ordered Cd0.5Hg0.5Te (P4/mmm)
functional: PW91
unit cell volume (4 atoms): 115.2 Å³

Al3 As1 In1 Sb3 (Cm)
functional: r2SCAN+D3(BJ)
unit cell volume: 456.5 Å³
number of formula units Z: 2

Al2 As1 P1 (R3m)
functional: WC
unit cell volume (hexagonal axes): 260.1 Å³
number of formula units Z: 3
volume per atom: 21.68 Å³

C1 Si5 (P3m1)
functional: optPBE-vdW
unit cell volume (6 atoms): 103.2 Å³
volume per atom: 17.20 Å³

KCuAgI3 (Pmm2)
functional: PBEsol
unit cell volume (Z = 1): 194.3 Å³

C2 Li2 N2 O1 S1 (Pm)
functional: rev-vdW-DF2
unit cell volume (Z = 1): 120.1 Å³

Au2 La3 Pt7 (R-3m)
functional: r2SCAN
unit cell volume (hexagonal axes, Z = 3): 711.7 Å³

La2PtCuP2 (P-6m2)
functional: SevenNet-l3i5 (machine-learned potential)
unit cell volume: 125.1 Å³
number of atoms in the cell: 6

Li5Bi6 (Immm)
functional: r2SCAN
unit cell volume: 557.5 Å³
number of formula units Z: 2

L12 Fe3Al (Pm-3m)
functional: PBEsol
unit cell volume (Z = 1): 46.67 Å³

Lu1 Mg7 (P-43m)
functional: r2SCAN
unit cell volume: 752.3 Å³
number of formula units Z: 4

Nb3 V4 (I4/mmm)
functional: r2SCAN+SOC
unit cell volume: 215.1 Å³
number of formula units Z: 2